Calculated properties

r2SCAN run on Ca-Pd-Au compound Ca2Pd2Au (space group No. 71) finished: Im ε_inter at ħω = 0.5 eV = 26, Im ε_inter at ħω = 0.75 eV = 22, Im ε_inter at ħω = 1 eV = 24, Im ε_inter at ħω = 1.25 eV = 20, Im ε_inter at ħω = 1.5 eV = 13, Im ε_inter at ħω = 2 eV = 10
r2SCAN run on calcium gold arsenide CaAu4As2 (space group No. 166) finished: modulus of rigidity = 12.6 GPa, Young's modulus (Y) = 35.9 GPa, Poisson ratio = 0.42, calculated density = 11.6 g/cm3, K = 70.5 GPa, A^U = 2.5
WC run on Sr4Si3O10 (space group I4/mmm) (remark: doubtful: it includes the strain energy of another functional's geometry) finished: ΔEf = -2.98 eV atom⁻¹
PET-OMAD-S (machine-learned potential) run on Cu12Zn3Sn (space group P4/mmm) finished: V/N = 12.3 Å^3/atom